Calculations on Cu2HfTe3 in C2/m (for T = 600 K) with r2SCAN meta-GGA yield a cubic forces at classical thermal displacements percent of harmonic of 29, a four phonon percent of heat carrying phonons scattering of 14 and a tunnelling percent of conductivity of 11.
With r2SCAN meta-GGA, we obtain for As3Cd2PSi2 in C2 (for T = 300 K) a cubic forces at classical thermal displacements percent of harmonic of 18, a four phonon percent of heat carrying phonons scattering of 13 and a tunnelling percent of conductivity of 1.
With r2SCAN meta-GGA, we obtain for As2Ca2Mn in Cmc21 (for T = 300 K) a cubic forces at classical thermal displacements percent of harmonic of 19, a four phonon percent of heat carrying phonons scattering of 5 and a tunnelling percent of conductivity of 4.
Calculations on BaLa2Se4 in Pnma (for T = 300 K) with r²SCAN+rVV10 yield a cubic forces at classical thermal displacements percent of harmonic of 19, a four phonon percent of heat carrying phonons scattering of 8 and a tunnelling percent of conductivity of 14.
Calculations on LiO4ScSi in Pnma (for T = 300 K) with r2SCAN meta-GGA yield a cubic forces at classical thermal displacements percent of harmonic of 14 and a tunnelling percent of conductivity of 13.
With r2SCAN meta-GGA, we obtain for Hf2FePtBi2 in I-42d (at 600 K) a cubic forces at classical thermal displacements percent of harmonic of 18, a four phonon percent of heat carrying phonons scattering of 6 and a tunnelling percent of conductivity of 7.
With r2SCAN meta-GGA, we obtain for BaO6RuTe in P312 (for T = 600 K) a cubic forces at classical thermal displacements percent of harmonic of 21, a four phonon percent of heat carrying phonons scattering of 11 and a tunnelling percent of conductivity of 13.
Calculations on KV(SO4)2 in R-3 (at 300 K) with r²SCAN+U yield a cubic forces at classical thermal displacements percent of harmonic of 14, a four phonon percent of heat carrying phonons scattering of 18 and a tunnelling percent of conductivity of 13.
With r2SCAN meta-GGA, we obtain for Ga2MnS3Se in P1 (for T = 600 K) a cubic forces at classical thermal displacements percent of harmonic of 27, a four phonon percent of heat carrying phonons scattering of 15 and a tunnelling percent of conductivity of 3.
Calculations on Mg2S2SeZn in Cmc21 (for T = 600 K) with r2SCAN meta-GGA yield a cubic forces at classical thermal displacements percent of harmonic of 30, a four phonon percent of heat carrying phonons scattering of 17 and a tunnelling percent of conductivity of 4.
With r²SCAN+rVV10, we obtain for Bi3InSe6 in R3m (for T = 300 K) a cubic forces at classical thermal displacements percent of harmonic of 20, a four phonon percent of heat carrying phonons scattering of 11 and a tunnelling percent of conductivity of 17.
Calculations on O6PtSrTe in P312 (for T = 300 K) with r2SCAN meta-GGA yield a cubic forces at classical thermal displacements percent of harmonic of 13, a four phonon percent of heat carrying phonons scattering of 5 and a tunnelling percent of conductivity of 1.
Calculations on monoclinic FeNbO4 in P2/c (for T = 600 K) with r²SCAN+U yield a cubic forces at classical thermal displacements percent of harmonic of 20, a four phonon percent of heat carrying phonons scattering of 9 and a tunnelling percent of conductivity of 20.
Calculations on AlCoFeO4 in P4122 (for T = 300 K) with r²SCAN+U yield a cubic forces at classical thermal displacements percent of harmonic of 14, a four phonon percent of heat carrying phonons scattering of 3 and a tunnelling percent of conductivity of 3.
With r2SCAN meta-GGA, we obtain for MgSbF5 in P21/c (at 300 K) a cubic forces at classical thermal displacements percent of harmonic of 19, a four phonon percent of heat carrying phonons scattering of 15 and a tunnelling percent of conductivity of 36.
With r2SCAN meta-GGA, we obtain for AlB2GaO6 in R-3 (for T = 600 K) a cubic forces at classical thermal displacements percent of harmonic of 16, a four phonon percent of heat carrying phonons scattering of 6 and a tunnelling percent of conductivity of 7.